Calculations on a neutral vacancy on the sulfur sublattice (V(S)) in RbLaSiS4 (Pnma, orthorhombic) (site 4c at 0.33 0.25 0.46, S-rich) with r²SCAN+rVV10 yield a ΔEf of 3.0 eV.